[r2SCAN+rVV10 shifted to the HSE06 gap] monoclinic ordered Hf0.5Ti0.5S2 (P2/m, no. 10): calculated blueshift of the absorption onset from the bandgap = 0.19 eV, lowest photon energy with direct absorption coefficient α_dir ≥ 10 μm⁻¹ = 1.86 eV, direct optical absorption coefficient α at λ = 589 nm = 19 per μm, maximum theoretical PV efficiency for a 0.5-micrometer-thick absorber (direct absorption only) = 26.3 %
[r2SCAN+rVV10] monoclinic Sb1 Sc1 Se3 (P21/m, no. 11), at a temperature of 300 K: lattice thermal conductivity κL of an individual 100 nm crystallite along the a axis = 2.3 W/(m·K), κL ∥ b (within one 100 nm grain) = 4.2 W/(m·K), lattice contribution to the thermal conductivity along c within one grain of size 100 nm = 0.44 W/(m·K)
[r²SCAN] trigonal K3PaNp2O9 (potassium protactinium neptunium oxide) (P-3m1, no. 164): electron effective mass = 16.00 m_e
[r²SCAN] monoclinic La2Al2Ge3 (lanthanum aluminum germanide) (C2/m, no. 12), (001) face, top layer Ge, then Al: outward relaxation of surface Ge atoms relative to the slab center = -0.14 Å
[r²SCAN] ScAu4 (I4/m): lightness (L*) = 80, CIELAB red-green coordinate a* = 1, color parameter b* = 4, CIELAB chroma C* = 4
[r2SCAN+rVV10 shifted to the HSE06 gap] BaPdCl6 (C2/c): calculated blueshift of the absorption onset from the bandgap = 0.16 eV, lowest photon energy with direct absorption coefficient α_dir ≥ 10 μm⁻¹ = 2.63 eV, direct optical absorption coefficient α at λ = 589 nm = 0.00 per μm, maximum theoretical PV efficiency for a 0.5-micrometer-thick absorber (direct absorption only) = 11.8 %
[Meep, on r2SCAN+rVV10] tetragonal HgSnAs2 (mercury tin arsenide) (I-42d, no. 122): dense-line contrast of the mask = 92.7 %, reticle-induced offset in best focus between two pitches = 11.1 nm
[r2SCAN+rVV10] Y6RuSb2 (P-62m): density = 5.99 g/cm³